First-principles data

When amorphous Co51B32Fe17 is calculated with r²SCAN (remark: a learned potential made the glass; this method failed its lab check), the vibrational thermal conductivity at 300 K is 0.89 W/(m K).
When Fe–Cr–B amorphous alloy (68 at.% Fe, 9 at.% Cr and 23 at.% B) is calculated with r²SCAN (remark: a learned potential made the glass; this method failed its lab check), the vibrational thermal conductivity at 300 K is 0.90 W/(m K).